Calculated properties

Formula	Space group	Case	Theory	Remark	Result
Sn2B2O5	P1	-	r2SCAN	-	E_hull 31 meV/atom; atomization energy per atom 5.71 eV/atom; crystallographic density Dx 4.81 g/cc; formation energy per atom including spin-orbit coupling -2.023 eV/atom
a-Fe62Mo7Si10B21 (at.%)	-	-	r2SCAN	a learned potential made the glass	mass density ρm 7.18 g/cc
AgBC4N4 (silver tetracyanoborate)	P-43m	P = 1.5 GPa	PBEsol	doubtful	hole effective mass mh* harmonically averaged over directions 3.569 m_0
Sc2RuCu	P4/mmm	-	G0W0 from r2SCAN	-	τe at 2 eV (G₀W₀) 9.2 fs; single-shot GW inelastic MFP of excited electrons at 2 eV 2.6 nm; single-shot GW inelastic MFP of excited electrons at 5 eV 0.5 nm; inelastic lifetime τ of 2 eV holes in the G0W0 approximation 8.1 fs; hole λ_inel (2 eV, G₀W₀) 2.2 nm
La2IrSn	Cmcm	-	r2SCAN	-	main component Vzz of the EFG tensor at La -7.41 ×10²¹ V/m²; lanthanum electric field gradient (EFG) asymmetry parameter 0.59; magnitude of e²qQ/h at the La site 36.9 MHz; maximum lanthanum nuclear quadrupole resonance (NQR) frequency 7.62 MHz; main component Vzz of the EFG tensor at Sn -15.8 ×10²¹ V/m²; tin electric field gradient (EFG) asymmetry parameter 0.84
Cd2HgSnS4	Pmm2	-	HSE06	-	minimum optical phonon frequency ω_min at the Γ point (imaginary modes negative) 18.69 cm⁻¹
YBi(PO4)2	I-4m2	interstitial bismuth (Bi_i)	HSE06	further charges may be stable	E(-/0) - E_VBM 4.00 eV; E_CBM - E(-/0) 2.25 eV; E(2-/-) - E_VBM 5.08 eV; E_CBM - E(2-/-) 1.17 eV; E(3-/2-) - E_VBM 5.08 eV; E_CBM - E(3-/2-) 1.16 eV
ordered Cd0.8Zn0.2S	R3m	indium-for-cadmium substitution (InCd), 3a site (0, 0, 0.4), most favorable growth conditions for the defect	r2SCAN with HSE06 band edges	-	ΔHf (EF = E_VBM + Eg/2) -0.60 eV
CaRhPtGa2	P4/nmm	-	r2SCAN	-	bandwidth of hyperbolic dispersion 0.00 eV; average interband dielectric loss factor ε″ over the 800–2500 nm band 35
Ra2NH	P-3m1	-	r2SCAN+rVV10	-	E_hull 0.0 meV/atom; atomization energy per atom 3.17 eV/atom; crystallographic density Dx 7.86 g/cc; formation energy per atom including spin-orbit coupling -0.556 eV/atom
Sr2Pd4Sn3Sb	P-4m2	-	r2SCAN	-	absorptive part of the interband relative permittivity at 3 eV 5.7; absorptive part of the interband relative permittivity at 5 eV 7.1
vertical SnS2/MoxW1−xTe2 (x = 0.25) heterostructure of monolayers	-	-	r2SCAN+rVV10 with HSE06 band edges	unreliable, as it has next to no gap	CBO (top layer − the bottom layer) -1.222 eV
MgHgSi2P4	I-4	Hg vacancy	HSE06	-	E(0/2+) - E_VBM 0.39 eV; E_CBM - E(0/2+) 1.81 eV; E(-/0) - E_VBM 0.58 eV; E_CBM - E(-/0) 1.62 eV; E(2-/-) - E_VBM 0.74 eV; E_CBM - E(2-/-) 1.46 eV
Pd8Ag	I4/mmm	-	r2SCAN	-	saturation magnetic polarisation Js 0.16 T; spin polarization P at the Fermi energy -25 %
Y2Hf5Ir3	Cmc21	-	r2SCAN	-	density of states at the Fermi level 0.80 per eV per atom
La2Pd2O7	Fd-3m	at 300 kelvin	r2SCAN	-	50% thermal conductivity accumulation frequency at 100 nm grain size 91 cm⁻¹; 90% thermal conductivity accumulation frequency at 100 nm grain size 248 cm⁻¹